DFT results

cubic Cl<sub>8</sub>HgNa<sub>6</sub> (space group Fm-3m) | r2SCAN shifted to the HSE06 gap | refractive index n (λ → ∞) 1.66 | ion-clamped dielectric constant 2.76 | refractive index at 589 nm 1.69 | Abbe no. 34 | direct absorption onset at α = 1 μm⁻¹ 4.68 eV | calculated energy difference ΔE (absorption onset minus band gap) 0.68 eV
ilmenite-type GeO<sub>3</sub>Zn (space group R-3) | r²SCAN | m<sub>e</sub>* in the ab plane 0.26 m₀ | electron effective mass along c 0.27 m₀
NiAl(110) (Pm-3m) deposited on RbBr(100) (Fm-3m) | r2SCAN+rVV10 (remark: this method failed a lab check: work of separation) | interface separation energy 0.290 J/m2
RuAl(100) (Pm-3m)/Ca<sub>4</sub>As<sub>2</sub>O(001) (I4/mmm) | r2SCAN+rVV10 with HSE06 band edges (remark: this method failed a lab check: a barrier's change between two metals on one substrate) | n-SBH 0.75 eV | p-SBH 1.11 eV
monoclinic Br<sub>3</sub>Cs<sub>2</sub>I<sub>2</sub>In<sub>3</sub> (space group C2/m) | LAK | calculated E<sub>g</sub> 2.21 eV
ScTaB4 (space group Immm) | r²SCAN | density of states at the Fermi level with spin-orbit coupling 0.11 per eV per atom | spin-orbit-corrected cohesive energy E<sub>coh</sub> 6.99 eV per atom
KNaIn2I3Br (space group Pm) | r²SCAN | electron band mass 0.67 m₀
hexagonal AuC<sub>2</sub>SY<sub>4</sub> (space group P-6m2) | r²SCAN | Bader partial charge averaged over Y sites 1.82 e | Bader partial charge averaged over Au sites -1.21 e | Bader partial charge averaged over C sites -2.29 e | Bader partial charge averaged over S sites -1.48 e
cubic GaMnNiRh (space group F-43m) | r²SCAN | B<sub>0</sub> 183 GPa
CrNi2Zn (space group P4/mmm) | r²SCAN | Bader partial charge averaged over Cr sites 0.66 e | Bader partial charge averaged over Ni sites -0.42 e | Bader partial charge averaged over Zn sites 0.19 e
Pa7Te (space group Fm-3m) | r²SCAN | interband contribution to ε<sub>2</sub> at 3 eV 18 | interband contribution to ε<sub>2</sub> at 5 eV 12
triclinic Ba<sub>3</sub>O<sub>11</sub>Te<sub>4</sub> (space group P-1), electrons in the conduction band | HSE06 + spin-orbit coupling | S (900 K, doping 1e+18 cm⁻³) -696 uV/K | S (900 K, doping 1e+19 cm⁻³) -498 uV/K | S (900 K, doping 1e+20 cm⁻³) -299 uV/K | S (900 K, doping 1e+21 cm⁻³) -97 uV/K
monoclinic BiSe<sub>4</sub>SrY (space group P2/m) | r2SCAN+rVV10 | magnetic moment 0.00 μB per atom
trigonal CaMoO<sub>6</sub>Pt (space group P312) | r2SCAN+rVV10 | shear modulus μ 46 GPa | Young's modulus (Y) 121 GPa
trigonal Sb<sub>2</sub>SrZn<sub>2</sub> (space group P-3m1), native Sb interstitial (Sb<sub>i</sub>) | HSE | (0/1+) level relative to the valence band maximum 0.19 eV | (0/1+) level's depth below the conduction band minimum 0.18 eV | (1−/0) level relative to the valence band maximum 0.23 eV | (1−/0) level's depth below the conduction band minimum 0.14 eV
trigonal H<sub>2</sub>NZr<sub>2</sub> (space group P-3m1) | r²SCAN | heat of formation -1.16 eV per atom